First-principles data

Crystal, Symmetry, System, Functional, Eu isomer shift relative to EuF3 [mm/s], Quadrupole coupling eQV_zz at the Eu site [mm/s], Electric field gradient Vzz at Eu [×10²¹ V/m²], η of the EFG at Eu
NaEuB12, Fm-3m, 151Eu Mössbauer spectrum, r²SCAN, -8.7, -0.60, -0.48, 0.00
EuNiIn2, Cmcm, 151Eu Mössbauer spectrum, r²SCAN, -8.1, 10.61, 8.44, 0.58